{"formula": "C12H16CdN2S8", "sg": "C2/m", "case": "+1.6% biaxial strain in the (010) plane", "xc": "rVV10", "remark": "doubtful", "hole mass (harmonic mean over directions) [m_e]": 2.307}
{"formula": "Au6Zn5Ga", "sg": "Cmmm", "xc": "r²SCAN", "absorption of a small sphere in water (400 to 700 nm) [μm²/μm³]": 13, "absorption of a small sphere in water (700 to 1350 nm) [μm²/μm³]": 2.4}